Simulation summary

Crystal, Space group, Case, experiment, Theory, Remark, Result
ferric vanadate (FeVO4), Imma, -, "FeVO4 (phase I, P-1): band gap 2.1 eV", r²SCAN+U, -, theoretical E_gap 1.77 eV
BaSrSn2Cl12, R-3m, -, -, DFT-HSE06, -, theoretical E_gap 3.75 eV
Al2CTe, I-42d, electrons, -, r²SCAN with spin–orbit coupling, "The undoped crystal's own electrons and holes change the coefficient by 10 μV/K or more up to 10¹⁸ per cm³ at 900 K, and the second set's often at heavier doping and lower temperature too. Those values hang on the gap, and on giving electrons and holes the same relaxation time. r2SCAN usually makes a gap too narrow. HSE06 gives these bands a gap of 1.26 eV", "S (900 K, doping 1e+18 cm⁻³) -480 uV/K; S (900 K, doping 1e+19 cm⁻³) -302 uV/K; S (900 K, doping 1e+20 cm⁻³) -135 uV/K"
MgLu2Ag, Fm-3m, -, -, OFR2, -, E_f -0.12 eV/atom
yttrium fluoroselenide (YSeF), Cmcm, -, -, DFT-r2SCAN, -, EFG tensor eigenvalue V_zz for Y -2.72 ×10²¹ V/m²; yttrium electric field gradient (EFG) asymmetry parameter 0.61; EFG tensor eigenvalue V_zz for Se -3.07 ×10²¹ V/m²; selenium electric field gradient (EFG) asymmetry parameter 0.68; EFG tensor eigenvalue V_zz for F -2.00 ×10²¹ V/m²; fluorine electric field gradient (EFG) asymmetry parameter 0.08
Y2W2C3, C2/m, -, -, DFT-r2SCAN, -, stiffness coefficient c44 111 GPa; stiffness coefficient c55 134 GPa; stiffness coefficient c66 122 GPa; stiffness coefficient c15 30.3 GPa; stiffness coefficient c25 3.6 GPa; stiffness coefficient c35 67.2 GPa
Mg2CdZnTe4, R3m, "(11-20) surface, 11.2 Å film", -, DFT-r2SCAN, -, theoretical E_gap 2.39 eV
CsSbF6, R-3, Ge on Sb's site, -, r²SCAN with HSE06 band edges, further charges may be stable, unpaired electron number in the q = 0 state 1; unpaired electron number in the q = -1 state 0.00
Ra6Ru3O12Cl2, P-3m1, -, -, DFT-r2SCAN, -, E_f -2.25 eV/atom
C8H6N2O2Te4, P-1, pressurized to 2 GPa, -, r²SCAN+D3(BJ), -, distance from H to its farthest first-shell neighbor 1.091 Å; ΔV/V_0 -12.42 %
Y2I3, C2/m, -, -, r²SCAN+rVV10, -, E above hull 27 meV per atom; cohesive energy of the solid 3.93 eV/atom; crystal density 4.79 g/cc; ΔH_f (incl. SOC) -1.301 eV/atom
BaMnSn2Se4, Cmcm, -, -, r²SCAN+rVV10, -, largest sphere-integrated spin magnetic moment 4.16 μB
YAlC, Cmcm, -, -, DFT-r2SCAN, -, cell volume per atom 16.4 Å³ per atom
Mg4NiAu2, R-3m, -, -, DFT-r2SCAN, -, "optical dielectric constant (real part, 633 nm) -12; imaginary part of the dielectric constant at a wavelength of 633 nm 15"
Ag3Ru4Te8Cl3, Pmn21, "gap: own, wavelength: 365, period: 100, width: 30, height: 150", -, "r²SCAN, with independent particles", -, refractive index n of the film at 365 nm 3.26; k_film(365 nm) 2.35
Cs2LuYSi2S8, P21, -, -, PBEsol ΔSCF, -, Ce³⁺ Stokes shift 0.32 eV